r2SCAN+rVV10 predicts that non-crystalline Ge–Te–Se (46 at.% Ge, 41 at.% Te and 13 at.% Se) (remark: a learned potential made the glass) has a vibrational specific heat (harmonic, T = 500 K) of 0.257 kJ/(kg K) and a vibrational specific heat (harmonic, T = 600 K) of 0.258 kJ/(kg K).
r2SCAN+rVV10 predicts that non-crystalline TiBiNbOx (Ti:Bi:Nb = 42:33:25) (remark: a learned potential made the glass) has a vibrational specific heat (harmonic, T = 500 K) of 0.459 kJ/(kg K) and a vibrational specific heat (harmonic, T = 600 K) of 0.474 kJ/(kg K).
r2SCAN+rVV10 gives amorphous Ge11Se89 (remark: a learned potential made the glass) a vibrational specific heat (harmonic, T = 100 K) of 0.225 kJ/(kg K), a vibrational specific heat (harmonic, T = 150 K) of 0.265 kJ/(kg K), a vibrational specific heat (harmonic, T = 200 K) of 0.286 kJ/(kg K), a vibrational specific heat (harmonic, T = 250 K) of 0.296 kJ/(kg K), a vibrational specific heat (harmonic, T = 300 K) of 0.303 kJ/(kg K) and a vibrational specific heat (harmonic, T = 400 K) of 0.309 kJ/(kg K).
r2SCAN+rVV10 gives non-crystalline Si0.831C0.169:H (29 at.% H, ρ = 2.250 g/cm³) (remark: a learned potential made the glass; the alloy has partly unmixed) a vibrational specific heat (harmonic, T = 100 K) of 0.316 kJ/(kg K), a vibrational specific heat (harmonic, T = 150 K) of 0.491 kJ/(kg K), a vibrational specific heat (harmonic, T = 200 K) of 0.632 kJ/(kg K), a vibrational specific heat (harmonic, T = 250 K) of 0.740 kJ/(kg K), a vibrational specific heat (harmonic, T = 300 K) of 0.824 kJ/(kg K) and a vibrational specific heat (harmonic, T = 400 K) of 0.942 kJ/(kg K).
r2SCAN+rVV10 predicts that non-crystalline Ga–Ge–Se (16 at.% Ga, 45 at.% Ge and 39 at.% Se) (remark: a learned potential made the glass) has a vibrational specific heat (harmonic, T = 100 K) of 0.223 kJ/(kg K), a vibrational specific heat (harmonic, T = 150 K) of 0.272 kJ/(kg K), a vibrational specific heat (harmonic, T = 200 K) of 0.296 kJ/(kg K), a vibrational specific heat (harmonic, T = 250 K) of 0.309 kJ/(kg K), a vibrational specific heat (harmonic, T = 300 K) of 0.316 kJ/(kg K) and a vibrational specific heat (harmonic, T = 400 K) of 0.324 kJ/(kg K).
r2SCAN+rVV10 predicts that amorphous Si42Ge27Se26Te5 (remark: a learned potential made the glass) has a vibrational specific heat (harmonic, T = 500 K) of 0.408 kJ/(kg K) and a vibrational specific heat (harmonic, T = 600 K) of 0.414 kJ/(kg K).
r2SCAN+rVV10 predicts that non-crystalline Ag–Te–Se (5 at.% Ag, 25 at.% Te and 70 at.% Se) (remark: a learned potential made the glass) has a vibrational specific heat (harmonic, T = 500 K) of 0.266 kJ/(kg K) and a vibrational specific heat (harmonic, T = 600 K) of 0.267 kJ/(kg K).
r2SCAN+rVV10 predicts that non-crystalline silicon titanium oxide (Ti/(Si+Ti) = 0.25) (remark: a learned potential made the glass) has a vibrational specific heat (harmonic, T = 500 K) of 0.922 kJ/(kg K) and a vibrational specific heat (harmonic, T = 600 K) of 0.978 kJ/(kg K).
r2SCAN+rVV10 predicts that non-crystalline Si-B-Al-O-N (cation ratio Si:B:Al = 78:13:9, N/(N+O) = 0.1) (remark: a learned potential made the glass) has a vibrational specific heat (harmonic, T = 100 K) of 0.259 kJ/(kg K), a vibrational specific heat (harmonic, T = 150 K) of 0.412 kJ/(kg K), a vibrational specific heat (harmonic, T = 200 K) of 0.544 kJ/(kg K), a vibrational specific heat (harmonic, T = 250 K) of 0.655 kJ/(kg K), a vibrational specific heat (harmonic, T = 300 K) of 0.750 kJ/(kg K) and a vibrational specific heat (harmonic, T = 400 K) of 0.896 kJ/(kg K).
r2SCAN+rVV10 gives amorphous Zr37La36Hf27 oxynitride with 10% N (remark: a learned potential made the glass) a vibrational specific heat (harmonic, T = 500 K) of 0.389 kJ/(kg K) and a vibrational specific heat (harmonic, T = 600 K) of 0.400 kJ/(kg K).
r2SCAN+rVV10 gives non-crystalline HfSiAlOx (Hf:Si:Al = 59:30:11) (remark: a learned potential made the glass) a vibrational specific heat (harmonic, T = 100 K) of 0.139 kJ/(kg K), a vibrational specific heat (harmonic, T = 150 K) of 0.208 kJ/(kg K), a vibrational specific heat (harmonic, T = 200 K) of 0.265 kJ/(kg K), a vibrational specific heat (harmonic, T = 250 K) of 0.310 kJ/(kg K), a vibrational specific heat (harmonic, T = 300 K) of 0.345 kJ/(kg K) and a vibrational specific heat (harmonic, T = 400 K) of 0.393 kJ/(kg K).
r2SCAN+rVV10 gives amorphous Ta51Ti28Al16Nb5 oxide (remark: a learned potential made the glass) a vibrational specific heat (harmonic, T = 100 K) of 0.153 kJ/(kg K), a vibrational specific heat (harmonic, T = 150 K) of 0.233 kJ/(kg K), a vibrational specific heat (harmonic, T = 200 K) of 0.297 kJ/(kg K), a vibrational specific heat (harmonic, T = 250 K) of 0.347 kJ/(kg K), a vibrational specific heat (harmonic, T = 300 K) of 0.384 kJ/(kg K) and a vibrational specific heat (harmonic, T = 400 K) of 0.434 kJ/(kg K).